First-principles data

## ZrY3O [Pm-3m]
HSE06 hybrid DFT results
unit-cell volume: 113.3 Å³
number of atoms in the cell: 5
volume per atom: 22.66 Å³

## VRhIr2Pt2 [C2/m]
r2SCAN meta-GGA results
unit-cell volume (Z = 8): 684.0 Å³

## InNaK2I4 [P2/m]
DFT-LDA results
unit-cell volume: 301.4 Å³
number of atoms in the cell: 8

## RhRuLaAs2 [I-4m2]
vdW-DF2 results
unit-cell volume: 214.3 Å³
number of atoms in the cell: 10
volume per atom: 21.43 Å³